Simulation summary

PET-OMat-S (machine-learned potential) gives Nb<sub>3</sub>MoIr<sub>6</sub>Co<sub>6</sub> intermetallic (space group #44) a formation energy of -0.33 eV/atom.

r2SCAN gives Ca4Pd3 (space group C2/c) a resistivity times mean free path along worst axis of 33.1 ×10⁻¹⁶ Ω m².

r2SCAN gives SrAu6Ga (space group R-3m) a field gradient Vzz (Sr) of -6.03 ×10²¹ V/m², a field gradient's asymmetry (Sr) of 0.00, a quadrupole coupling size (Sr) of 44.5 MHz, a highest NQR line (Sr) of 7.41 MHz, a field gradient Vzz (Ga) of 15.8 ×10²¹ V/m² and a field gradient's asymmetry (Ga) of 0.00.

r2SCAN predicts that V<sub>2</sub>W intermetallic (space group #227) has a mean Bader basin volume (V) of 11.3 Å³ and a mean Bader basin volume (W) of 19.6 Å³.

HSE06 + spin-orbit coupling gives the interface of Sn<sub>0.125</sub>Si<sub>0.875</sub> with Si (substrate: Ge(001)) an electron barrier from the first layer into the second of -0.286 eV, a hole barrier from the first layer into the second of 0.121 eV and a computed second layer's gap of 0.469 eV.

r2SCAN gives Ti<sub>2</sub>RhCu intermetallic (space group #123) a net magnetic moment of 0.00 μB/atom.

r2SCAN gives Ag<sub>2</sub>CaSiSTe<sub>3</sub> (space group #8) a lowest optical phonon at the zone centre (negative if imaginary) of 13.71 cm⁻¹, a mean electronic relative permittivity of 7.258 and a long-wavelength refractive index (mean over directions) of 2.694.

HSE06 gives AgInSnSe<sub>3</sub> (silver indium tin selenide) (space group #63) a computed band gap of 1.09 eV.

SevenNet-0 (machine-learned potential) gives TaTiN<sub>2</sub> (tantalum titanium nitride) (space group #157) a volume of 11.1 Å³/atom.

r2SCAN gives Ti<sub>3</sub>Ta<sub>3</sub>N<sub>5</sub> (titanium tantalum nitride) (space group #12) a computed band gap of 0.00 eV.

HSE06 predicts that a magnesium-on-antimony antisite defect in wurtzite-derived Mg<sub>2</sub>SbN<sub>3</sub> has a transition level above valence band (0/-1) of 1.92 eV, a transition level below conduction band (0/-1) of 0.78 eV, a transition level above valence band (-1/-2) of 1.98 eV and a transition level below conduction band (-1/-2) of 0.72 eV.

r²SCAN+U predicts that K2NiF4-type NiRb<sub>2</sub>F<sub>4</sub> has an electron density of states mass of 7.6 m_e, an effective density of conduction states at 300 K of 5.3e+20 per cm³, a distance to the next conduction band of its spin of 0.26 eV, a hole mass of 29 m_e, a hole density of states mass of 25 m_e and an effective density of valence states at 300 K of 3.1e+21 per cm³.

r2SCAN gives Y<sub>3</sub>Co<sub>4</sub> intermetallic (space group #71) a states at the Fermi level per eV per atom of its element (Y 4d) of 0.20 and a states at the Fermi level per eV per atom of its element (Co 3d) of 0.19.

r²SCAN+rVV10 predicts that K<sub>2</sub>Cd<sub>3</sub>Br<sub>8</sub> (potassium cadmium bromide) (space group #12) has an energy above hull of 34 meV/atom, a cohesive energy of 2.68 eV/atom and a density of 4.09 g/cm³.

r²SCAN+rVV10 with HSE06 band edges predicts that I-42d SiO2(110) on Pnma LaBO3(101) has a valence offset (film less substrate) of -0.53 eV and a conduction offset (film less substrate) of 0.57 eV.

r2SCAN gives a neutral hafnium vacancy (site 2 of 3) in a sheet of ordered Hf<sub>0.75</sub>Ti<sub>0.25</sub>S<sub>1.25</sub>Se<sub>0.75</sub> (36-atom cell) (remark: doubtful) an ionization energy of 6.16 eV.

r2SCAN gives Ir<sub>2</sub>ZrAl intermetallic (space group #123) an electrons per atom (filled shells, Ir 5d) of 8.1, a band centre from the Fermi level (filled shells, Ir 5d) of -3.14 eV, an electrons per atom (filled shells, Zr 4d) of 3.0, a band centre from the Fermi level (filled shells, Zr 4d) of -2.93 eV, an electrons per atom (filled shells, Al 3p) of 2.2 and a band centre from the Fermi level (filled shells, Al 3p) of -4.56 eV.

r2SCAN gives CaGa<sub>4</sub> intermetallic (space group #12) a density of 5.34 g/cm³.

HSE06+BSE predicts that AlN (space group P42/mnm) (+2% biaxial strain in the (110) plane) has a refractive index at 589 nm with excitons of 2.185. Measurements on unstrained AlN (wurtzite, P63mc) find a refractive index of 2.15 (300 K, infrared).

r²SCAN+U+rVV10 predicts that InVBr3 (space group Pnma) has a quadrupole coupling size (V) of 0.753 MHz and a highest NQR line (V) of 0.149 MHz.

HSEsol gives CsLi<sub>3</sub>TiS<sub>4</sub> (cesium lithium titanium sulfide) (space group #160) a volume of 26.1 Å³/atom.

r²SCAN + spin-orbit coupling gives MnPt<sub>5</sub>Ga intermetallic (space group #123) a magnetic anisotropy constant of -4.09 MJ/m³, a magnetic anisotropy energy of -2.8 meV per magnetic atom and a spin magnetisation of 0.45 T.

r²SCAN shifted to the HSE06 gap predicts that GaCrV<sub>3</sub>Se<sub>8</sub> (gallium chromium vanadium selenide) (space group #160) has a refractive index at long wavelengths of 3.67, an electronic permittivity of 13.4, a refractive index at 589 nm of 3.79, a birefringence at long wavelengths of 0.155, a birefringence at 589 nm of 1.052 and an onset of direct absorption at 1 per μm of 0.61 eV.

r²SCAN with HSE06 band edges predicts that interstitial strontium in scheelite-type MoSrO<sub>4</sub> (in the growth that favours it most) (remark: further charges may be stable) has a formation energy with Fermi level in mid gap of 1.76 eV.

r2SCAN predicts that V<sub>2</sub>Co<sub>3</sub>Ga<sub>3</sub> intermetallic (space group #71) has a net magnetic moment of 0.00 μB/atom.

r2SCAN gives LiCm2OsO6 (space group P21/c) a sizes of spin moments (with spin-orbit coupling, Cm) of 6.15 μB, a sizes of spin moments (with spin-orbit coupling, Os) of 1.26 μB and a net spin moment (with spin-orbit coupling) of 10.75 μB per formula unit.

r²SCAN+rVV10 predicts that CsSnSb (cesium tin antimonide) (space group #186) has an energy above hull of 0.0 meV/atom, a cohesive energy of 2.80 eV/atom, a density of 5.08 g/cm³ and a formation energy with spin-orbit coupling of -0.453 eV/atom.

r2SCAN predicts that FeGe<sub>4</sub>P<sub>4</sub> (space group #1) has a bulk over shear modulus of 1.21, a longitudinal sound speed of 6.59 km/s, a transverse sound speed of 4.13 km/s, a mean sound speed of 4.55 km/s, a Debye temperature of 523 K and a minimum lattice thermal conductivity of 1.2 W/(m K).

r2SCAN predicts that Sc<sub>4</sub>PtAu<sub>3</sub> intermetallic (space group #47) has a width of hyperbolic range of 0.00 eV and a mean interband ε2 from 800 to 2500 nm of 15.

r2SCAN predicts that IrSbTe (space group Pca21) has an energy above hull of 0.0 meV/atom, a cohesive energy of 4.46 eV/atom, a density of 10.94 g/cm³ and a formation energy with spin-orbit coupling of -0.463 eV/atom. When IrSbTe (pyrite type, P213) is measured, the density is 11.2 g/cm³ (298 K, ordered, X-ray density).

r²SCAN shifted to the HSE06 gap gives YRuO3 (space group Pnma) a refractive index at long wavelengths of 2.91, an electronic permittivity of 8.47, a refractive index at 589 nm of 4.33, a birefringence at long wavelengths of 0.256, a birefringence at 589 nm of 0.376 and an onset of direct absorption at 1 per μm of 1.83 eV.

r²SCAN with HSE06 band edges gives Al on Pb's site in Na4PbO4 (space group P-1) (in the growth that favours it most) a formation energy with Fermi level at valence band top (charge -1) of 2.79 eV.